According to r2SCAN+SOC, ordered Au2Sn0.5Ge0.5Sb (space group Imma) (ordered, space group Imma, 46% unlike pairs) has a N(E) within ~0.4 eV of EF of 0.404 states/eV per atom. At the DFT-HSE06 level, ordered In0.5Ga0.5P0.25As0.75 (space group P3m1) shows a lowest zone-center optical phonon frequency (negative if imaginary) of 41.13 1/cm. According to r2SCAN with HSE06 band edges, Vac_As in MgZn2(AsO4)2 (space group P2_1/c) has a transition level (3−/5−) above Ev of 4.39 eV and a transition level (3−/5−) below Ec of 0.50 eV. According to DFT-r2SCAN, Yb4As3 (space group I-43d) has an Yb 5d PDOS at EF (states/eV/Yb atom) of 0.088, an Yb 4f PDOS at EF (states/eV/Yb atom) of 3.51, an As 4s PDOS at EF (states/eV/As atom) of 0.004 and an As 4p PDOS at EF (states/eV/As atom) of 0.093. At the DFT-r2SCAN level, WPt12Ga3 (space group P4/mmm) shows an EFG tensor eigenvalue Vzz for W of 4.13 ×10²¹ V/m² and a (Vxx − Vyy)/Vzz at the W site of 0.00. At the DFT-r2SCAN level, Mg4AgSn (space group C2/c) shows a shear modulus of elasticity of 17.7 GPa, a tensile modulus of 47.0 GPa, a transverse contraction ratio of 0.33, a theoretical density of 4.05 g/cm³, a bulk modulus of 43.7 GPa and a universal elastic anisotropy index of 1.2. At the DFT-r2SCAN level, ScRu4ZnGa2 (space group P4/mmm) shows an EFG tensor eigenvalue Vzz for Sc of -0.53 ×10²¹ V/m², a (Vxx − Vyy)/Vzz at the Sc site of 0.00, an unsigned quadrupole coupling constant (QCC) of Sc of 2.81 MHz, a highest Sc NQR frequency of 0.601 MHz, an EFG tensor eigenvalue Vzz for Ru of -3.11 ×10²¹ V/m² and a (Vxx − Vyy)/Vzz at the Ru site of 0.46. According to DFT-r2SCAN, Ca2Pt3In5 (space group Cmc21) has a calculated band gap including spin-orbit coupling of 0.00 eV. At the r2SCAN with HSE06 band edges level, Cl_O in SrO3 (space group Aea2) (8b lattice site, (x, y, z) = (0.12, 0.14, 0.62), host decomposition phases as chemical reservoirs) (remark: further charges may be stable) shows a defect formation energy at mid-gap of 0.12 eV. At the DFT-r2SCAN level, TlRu(SO4)2 (space group C2/m) shows a valence-band separation Ev1 − Ev2 within the VBM spin channel of 0.26 eV. At the DFT-r2SCAN level, Cd3BeS4 (space group I-42m) shows a Be–S nearest-neighbor distance of 2.14 angstrom and a Cd–S nearest-neighbor distance of 2.53 angstrom. According to DFT-r2SCAN, rhombohedral neodymium oxyfluoride (space group R-3m) (300 K) has a frequency at which the normalised accumulated lattice thermal conductivity reaches 50% of 69 1/cm and a frequency at which the normalised accumulated lattice thermal conductivity reaches 90% of 171 1/cm. At the DFT-r2SCAN level, Cs3ScNb2O8 (space group P-3m1) shows a misfit strain for the best symmetry-preserving match to 4H-SiC(0001) of 0.4 %, a minimum coincidence cell area A_min on 4H-SiC(0001) for a misfit of at most 2% of 33 Å², an in-plane strain for the best simple match to a 4H-SiC(0001) substrate without symmetry breaking of 0.4 % and an in-plane strain for the closest simple match to a 4H-SiC(0001) substrate of 0.4 %. At the HSE06+SOC level, a CdTe/CdxMg1−xTe (x = 0.75) heterostructure, pseudomorphic on CdTe(001) shows a conduction band lineup (Cd0.75Mg0.25Te measured from CdTe) of 0.225 eV, a valence band lineup (CdTe measured from Cd0.75Mg0.25Te) of 0.152 eV, a calculated band gap Eg of CdTe of 1.266 eV and a calculated band gap Eg of Cd0.75Mg0.25Te of 1.643 eV. At the DD-RSH-CAM level, Br_Se in ullmannite-type IrSbSe (remark: further charges may be stable) shows a donor level (+/0) above Ev of 1.67 eV and a donor level (+/0) below Ec of 0.04 eV. At the DFT-r2SCAN level, Ba2PdO3 (space group Immm) (remark: without LO-TO splitting) shows a highest optical phonon frequency at Γ of 504 1/cm. According to DFT-r2SCAN, Zr2Pd3Si4 (space group Cmce) has a Zr 4d PDOS at EF (states/eV/Zr atom) of 0.76, a Pd 4d PDOS at EF (states/eV/Pd atom) of 0.22 and a Si 3p PDOS at EF (states/eV/Si atom) of 0.21. At the DFT-r2SCAN level, the Mössbauer hyperfine parameters of 99Ru in Nb3NiRu2 (space group Cmmm) shows a site-averaged isomer shift δIS (rel. to Ru metal) of 0.06 mm/s. At the DFT-PBEsol level, ThSi2-type YSi2 (space group I41/amd) shows a N(E) within ~0.2 eV of EF of 0.409 states/eV per atom. At the DFT-r2SCAN level, ZrRh (space group Cmcm) shows an interband contribution to ε2 at 3 eV of 15 and an interband contribution to ε2 at 5 eV of 14. According to DFT-r2SCAN, lithium tantalate (space group R3m) has an incompressibility of 171 GPa. In the lab, LiTaO3 (trigonal, R3c) shows a bulk modulus of 126.36 GPa (298 K, adiabatic, Hill average of single-crystal elastic constants). According to rVV10, 1T-TiS2 (space group P-3m1) (+3.6% shear strain between [1-100] and [11-20]) has a lowest zone-center optical phonon frequency (negative if imaginary) of 104.0 1/cm. At the r2SCAN+SOC level, AgGe2As3 (space group Cc) (remark: The undoped crystal's own electrons and holes change the coefficient by 10 μV/K or more up to 10²⁰ per cm³ at 300 K, up to 10²⁰ at 600 K and up to 10²¹ at 900 K, and the second set's often at heavier doping and lower temperature too. Those values, of which some even have their sign reversed, hang on the overlap, and on giving electrons and holes the same relaxation time. r2SCAN can close a real gap. HSE06 gives these bands no gap) shows an undoped electrical conductivity over relaxation time along the third principal axis at 300 K of 14 ×10¹⁸ per Ω m s, an undoped electrical conductivity over relaxation time along the third principal axis at 600 K of 15 ×10¹⁸ per Ω m s and an undoped electrical conductivity over relaxation time along the third principal axis at 900 K of 16 ×10¹⁸ per Ω m s. According to DFT-r2SCAN, MgRh6As4 (space group P-6m2) has a theoretical density of 9.37 g/cm³, an E_hull (compound itself excluded from the hull) of 24 meV atom⁻¹, an E_coh of 4.74 eV/atom and a total density of states (TDOS) at EF of 0.44 per eV per atom.